First-principles data

Mg3ZnS4 (P-43m)
functional: r2SCAN
unit cell volume: 175.0 Å³
number of atoms in the cell: 8

Hf-Pd-Ir compound Hf₂PdIr (Fm3̄m, No. 225)
functional: WC
unit cell volume: 279.7 Å³
number of atoms in the cell: 16
volume per atom: 17.48 Å³

Fe2Ge3 (Pcca)
functional: r2SCAN
unit cell volume: 280.0 Å³
number of atoms in the cell: 20

C₂H₅Cl (P2₁/c, No. 14)
functional: HSE06+D3(BJ)
unit cell volume (Z = 4): 342.2 Å³

yttrium lutetium gallium oxide YLuGa₂O₆ (I4̄2m, No. 121)
functional: MACE-MPA-0+D3(BJ) (machine-learned potential)
unit cell volume: 218.3 Å³
number of formula units Z: 2
volume per atom: 10.92 Å³

ZrTi2Se6 (P-3m1)
functional: rVV10
unit cell volume (9 atoms): 212.3 Å³
volume per atom: 23.59 Å³

Sr₄PSbICl (P2/m, No. 10)
functional: TM
unit cell volume: 277.4 Å³
number of atoms in the cell: 8

TlInH₂O₂ (Amm2, No. 38)
functional: rev-vdW-DF2
unit cell volume (12 atoms): 187.4 Å³
volume per atom: 15.61 Å³